Ir2RhS8 (space group P-1)
functional: DFT (r2SCAN)
formation energy: -0.46 eV per atom

IrAg2CuAl4 (space group P3m1)
functional: DFT (r2SCAN)
formation energy: -0.29 eV per atom

Nb10Sn3Ge3 (space group Fmm2, no. 42)
functional: DFT (r2SCAN)
formation energy: -0.37 eV per atom

Zr2IrAs (space group P21/m)
functional: DFT (r2SCAN)
formation energy: -1.10 eV per atom

Ni12In2AlTe2 (space group I4mm, no. 107)
functional: DFT (r2SCAN)
formation energy: -0.16 eV per atom

LaAg3Si (space group I4mm, no. 107)
functional: PET-OMat-S (machine-learned potential)
formation energy: -0.29 eV per atom

Au4Zr2Se3S3 (space group Cm, no. 8)
functional: DFT (r2SCAN)
formation energy: -0.78 eV per atom

Re3Cr2 (space group P4/mmm, no. 123)
functional: DFT (r2SCAN)
formation energy: 0.15 eV per atom